Computed values

At the DFT (r2SCAN) level, Nb2Co4Zn3 in C2/m shows an elastic modulus c11 of 304 GPa, an elastic modulus c12 of 109 GPa, an elastic modulus c13 of 81.2 GPa, an elastic modulus c22 of 309 GPa, an elastic modulus c23 of 76.7 GPa and an elastic modulus c33 of 335 GPa.

According to DFT (r2SCAN), ordered Ba0.5Sr0.5In3 in P-6m2, no. 187 has an ε′(633 nm) of -11 and a dielectric loss factor ε″ at 633 nm wavelength of 16.

According to r²SCAN+U, AsNiO3 in P1, no. 1 has an upper bound on the polarization switching barrier of 267 meV atom⁻¹, a polar well depth ΔE per atom (upper bound) of 267 meV atom⁻¹ and an excess energy of the non-polar reference phase over the polar crystal of 267 meV atom⁻¹.

At the r²SCAN+U+rVV10 level, VBr3 in P-1 shows a V RMS displacement per axis at 0 K of 0.046 Å and a Br RMS displacement per axis at 0 K of 0.049 Å.

At the DFT (r2SCAN) level, AlCr in Fd-3m, no. 227 shows a theoretical minimum direct energy gap of 1.171 eV.

At the r²SCAN+rVV10 level, GeSe in I4/m shows a NN Ge–Se separation of 2.52 Å.

According to r²SCAN+rVV10, Ac2Rb3ScTe6 in C2/m, no. 12 has a convex hull distance ΔE_hull of 30 meV atom⁻¹, an E_coh per atom of 4.09 eV per atom, a density of 5.27 g/cc and an E_form (SOC) of -1.630 eV per atom.

At the hybrid DFT (HSE06) level, La2MgO4 in Imma, no. 74 shows a lowest zone-center optical phonon frequency (negative if imaginary) of -153.8 cm⁻¹.

At the r²SCAN+rVV10 level, Te6TiV2 in C2/m, no. 12 shows a DOS(EF) of 0.44 per eV per atom.

According to r²SCAN+U, BaF5Ni in P2_12_12_1, no. 19 has an average atomic basin volume of barium from Bader analysis of 22.7 Å^3, an average atomic basin volume of nickel from Bader analysis of 7.1 Å^3 and an average atomic basin volume of fluorine from Bader analysis of 13.0 Å^3.

According to HSE06+SOC, positive charge carriers (holes) in LaO7YZr2 in Imma, no. 74 has a 900 K Seebeck coefficient when doped to 1e+18 carriers per cubic centimeter of 820 μV K⁻¹, a 900 K Seebeck coefficient when doped to 1e+19 carriers per cubic centimeter of 622 μV K⁻¹, a 900 K Seebeck coefficient when doped to 1e+20 carriers per cubic centimeter of 423 μV K⁻¹ and a 900 K Seebeck coefficient when doped to 1e+21 carriers per cubic centimeter of 224 μV K⁻¹.

At the DFT (r2SCAN) level, Be7Cr14Ni8O40Sn2 in Pm, no. 6 shows a shear modulus of elasticity of 83 GPa and an elastic modulus of 218 GPa.

At the DFT (r2SCAN) level, PdS10Ti5 in P-1, no. 2 shows a worst-axis resistivity scaling figure of merit ρ0 × λ of 99.8 ×10⁻¹⁶ Ω m².

According to hybrid DFT (HSE06), the point defect V_O in BaO4Y2 in Pnma, no. 62 (4c (0.07, 0.25, 0.57)) (remark: further charges may be stable) has a (1+/2+) defect level above the top of the valence band of 3.10 eV, a (1+/2+) defect level below the bottom of the conduction band of 1.75 eV, a (0/1+) defect level above the top of the valence band of 4.23 eV and a (0/1+) defect level below the bottom of the conduction band of 0.62 eV.

At the PBEsol+SOC level, Ca2Rh3Pt in R-3m (at 7.5 GPa) shows a theoretical energy gap of 0.00 eV.

According to DFT (r2SCAN), CuNiSSe in R3m, no. 160 has a ΔEf of -0.29 eV per atom.

At the DFT (r2SCAN) level, MgRhPtIn in F-43m shows an ε′(633 nm) of -3.8 and a dielectric loss factor ε″ at 633 nm wavelength of 13.

According to optPBE-vdW, FeRuSnZr in F-43m, no. 216 has a ΔEf of -0.38 eV per atom.

At the DFT (r2SCAN) level, Gd2InNi2(010) in Cmmm, no. 65 (outermost layer Gd, subsurface Ni) shows a WF of 2.71 eV.

According to r²SCAN+U, O4SnV in Cmmm, no. 65 has a Sn RMS displacement per axis at 298 K of 0.054 Å, a V RMS displacement per axis at 298 K of 0.062 Å and an O RMS displacement per axis at 298 K of 0.070 Å.

According to DFT (r2SCAN), Zr10CrW in P-1 (-1.6% biaxial strain in the (001) plane) has a mean atomic volume of 21.2 Å³ per atom.

According to r²SCAN+rVV10, C9H11AlO2S in P-1, no. 2 has a K/G of 2.20, a P-wave velocity VP of 3.31 km s⁻¹, a sound velocity vT (shear mode) of 1.76 km s⁻¹, an average sound velocity of 1.97 km s⁻¹, a Debye temperature of 269 K and a minimum lattice contribution to the thermal conductivity of 0.80 W/mK.

According to DFT (r2SCAN), BeN2Si in P-4m2, no. 115 (temperature: 300) has a r2SCAN BTE lattice thermal conductivity along c at 300 K of 173.23 W/mK.

According to HISS, AlMgSr in P4/nmm, no. 129 has a mean atomic volume of 29.8 Å³ per atom.

At the DFT-PBEsol level, GaS4V2 in I4_1/amd, no. 141 (remark: without LO-TO splitting) shows a highest-frequency Γ mode without LO–TO splitting of 386 cm⁻¹.

At the GW (G0W0 from r²SCAN) level, goethite (FeO(OH)) in Pnma shows a theoretical energy gap of 2.82 eV.

At the DFT (r2SCAN) level, Cr5P3 in P6_3/mcm, no. 193 shows a max. atomic-sphere spin moment ms of 2.41 μ_B.

At the r²SCAN+rVV10 with HSE06 band edges level, the point defect F_O in Cs2O2 in Immm, no. 71 (remark: further charges may be stable) shows a ZPL of the conduction-band-to-defect transition (initial charge state 0) of 2.12 eV, a Franck–Condon relaxation energy on electron trapping by the 0 charge state of 0.85 eV, an average phonon energy for electron capture in charge state 0 of 30 meV, a lower bound on the HR factor for electron capture at charge 0 of 28.5, a classical NMP barrier (e⁻ capture, initial charge state 0) of 0.47 eV and a peak photon energy emitted if electron capture by the 0 charge state is radiative of 1.27 eV.

At the DFT (r2SCAN) level, Ni3Pt in Pmm2 shows a L* of 86, a CIE a* of 0.00, a CIE 1976 b* coordinate of 3 and a CIE 1976 a,b chroma of 3.

According to PET-MAD-S 1.6 (machine-learned potential), Pt4Bi3SbSe4 in Cm has a ΔEf of -0.38 eV per atom.

According to DFT (r2SCAN), Al2MnNi3(01-12) in P-3m1, no. 164 (outermost layer Al2MnNi3, subsurface Al2MnNi3) has a sphere-integrated magnetic moment of the topmost nickel atoms of 0.29 μ_B and a sphere-integrated magnetic moment of the topmost manganese atoms of 3.97 μ_B.

According to DFT (r2SCAN), Th3AgC in Cmcm has an average partial charge on thorium by Bader partitioning of 1.19 e, an average partial charge on silver by Bader partitioning of -1.48 e and an average partial charge on carbon by Bader partitioning of -2.10 e.